{"formula": "Am2VO4", "sg": "I4/mmm", "xc": "r2SCAN+U", "unit cell volume (14 atoms) [Å³]": 183.8}
{"formula": "Li9Mg3Ge4", "sg": "Pmm2", "xc": "DFT-PBE", "unit cell volume (Z = 1) [Å³]": 291.4}
{"formula": "CuZn2GaSe4", "sg": "P-42m", "xc": "r2SCANh", "unit cell volume (Z = 1) [Å³]": 177.7, "volume per atom [Å³]": 22.21}
{"formula": "In2AlSb3", "sg": "I-4m2", "xc": "PBEsol+D3(BJ)", "unit cell volume (12 atoms) [Å³]": 385.1}
{"formula": "Na3Au3H4F2", "sg": "Cm", "xc": "vdW-DF2", "unit cell volume [Å³]": 396.6, "number of formula units Z": 2}
{"formula": "MgLu2O4", "sg": "I4/mmm", "xc": "SevenNet-l3i5 (machine-learned potential)", "unit cell volume [Å³]": 164.3, "number of atoms in the cell": 14, "volume per atom [Å³]": 11.74}
{"formula": "Ti3Sn2O10", "sg": "Cmm2", "xc": "r2SCANh", "unit cell volume (60 atoms) [Å³]": 658.2}
{"formula": "Al3N2As", "sg": "P3m1", "xc": "revTPSS", "unit cell volume (Z = 2) [Å³]": 166.0, "volume per atom [Å³]": 13.83}
{"formula": "Cd2SiGeP2Bi2", "sg": "C2", "xc": "DFT-PBEsol", "unit cell volume [Å³]": 427.9, "number of formula units Z": 2}
{"formula": "C6H4F4Br2N2", "sg": "P-1", "xc": "PET-MAD-S 1.6+D3(BJ) (machine-learned potential)", "unit cell volume (18 atoms) [Å³]": 240.3, "volume per atom [Å³]": 13.35}
{"formula": "Ti4AsN3", "sg": "P63/mmc", "xc": "DFT-r2SCAN", "unit cell volume (16 atoms) [Å³]": 177.0, "volume per atom [Å³]": 11.06}
{"formula": "Si3P4", "sg": "P63/m", "xc": "MACE-MPA-0+D3(BJ) (machine-learned potential)", "unit cell volume (Z = 2) [Å³]": 287.0, "volume per atom [Å³]": 20.50}
{"formula": "Mg6RhBi2", "sg": "Immm", "xc": "r2SCAN+rVV10", "unit cell volume [Å³]": 449.8, "number of formula units Z": 2, "volume per atom [Å³]": 24.99}
{"formula": "barite-type PbSO4", "xc": "MS2", "unit cell volume [Å³]": 317.3, "number of atoms in the cell": 24}
{"formula": "LaPd2Ge2", "sg": "I4/mmm", "xc": "r2SCAN+rVV10", "unit cell volume (Z = 2) [Å³]": 193.1, "volume per atom [Å³]": 19.31}
{"formula": "SrAu2Ge2", "sg": "Fmmm", "xc": "DFT-PBEsol", "unit cell volume [Å³]": 419.5, "number of formula units Z": 4}